Calculated properties

Calculations on CuGa2 (space group I4/mcm) with r²SCAN yield a C_abs/V of a small sphere in water (400–700 nm) of 7.0 μm²/μm³ and a C_abs/V of a small sphere in water (700–1350 nm) of 2.2 μm²/μm³.

With r²SCAN, we obtain for Fr2UTe3O12 (space group R-3m) an atomic volume of 16.6 Å³/atom.

With GGA-PBEsol, we obtain for TiVN (space group P3m1, trigonal) a lowest optical phonon frequency at Γ (imaginary shown as negative) of 209.6 cm^-1.

Calculations on Pt3V2Se8 (space group Pbam) with r2SCAN shifted to the HSE06 gap yield a theoretical optical absorption onset relative to E_g of 0.10 eV, a threshold energy for direct absorption of 10 per micrometer of 1.13 eV, a direct optical absorption coefficient α at λ = 589 nm of 33 per μm and an ideal solar cell efficiency for a 0.5 μm thick absorber with direct absorption only of 24.7 %.

Calculations on Sr₂Mn₃O₈ (space group C2/m, monoclinic) (T/K = 600) with r2SCAN+U yield a wavenumber below which modes carry 50% of the heat in a polycrystal with 100 nm grains of 86 cm^-1 and a wavenumber below which modes carry 90% of the heat in a polycrystal with 100 nm grains of 263 cm^-1.

Calculations on AuSe (space group I4/m, tetragonal) with r²SCAN yield a DOS near E_F (about ±0.2 eV) of 0.273 states/eV per atom.

Calculations on ScSbSe₃ (space group R3m, rhombohedral) with r2SCAN+rVV10 yield a G of 23 GPa and a tensile modulus of 58 GPa.

With r2SCAN+rVV10, we obtain for RbOsHBr₆ (space group P1, triclinic) a ΔE_hull of 55 meV per atom, a cohesive energy of 2.90 eV atom⁻¹, a ρ of 4.61 g/cm3 and a spin-orbit-corrected formation energy per atom of -0.612 eV atom⁻¹.

Calculations on CoMnBO₅ (space group P-1, triclinic) with r2SCAN+U yield a ρ of 5.05 g/cm3 and a formation energy with respect to competing phases of 99 meV per atom.

Calculations on LuVBi₂ (space group C2/m, monoclinic) with r2SCAN+rVV10 yield a magnetic moment per atom of 0.00 Bohr magnetons per atom.

Calculations on CaPdPb (space group P-62m) with r²SCAN yield a transition temperature T_c calculated with μ* set to 0.10 of 0.85 K and a transition temperature T_c calculated with μ* set to 0.16 of 0.22 K.

With HSE06 + spin-orbit coupling, we obtain for Sr₄SbAsO (space group I4mm, tetragonal) an intrinsic thermopower at 900 K of -304 μV K⁻¹.

Calculations on Mn₃Cu₂Mg₃ (space group Immm, orthorhombic) with PET-OMat-S (machine-learned potential) yield a bulk modulus of 62 GPa.

With r2SCAN + spin-orbit coupling, we obtain for Fe₆IrPt (space group P4/mmm, tetragonal) a spin magnetization μ₀M of 2.15 T.

Calculations on Rb₄Cd₃Br₁₀ (space group I4/mmm, tetragonal) with r2SCAN+rVV10 yield a Rb 4p orbital occupancy per atom of 6.0, an occupied Rb 4p band center relative to the valence band maximum of -9.41 eV, a Cd 4d orbital occupancy per atom of 10, an occupied Cd 4d band center relative to the valence band maximum of -7.28 eV, a Br 4p orbital occupancy per atom of 5.7 and an occupied Br 4p band center relative to the valence band maximum of -1.24 eV.

Calculations on CsK2ZnF6 (space group P21/c) with HSE yield a theoretical E_g of 1.01 eV.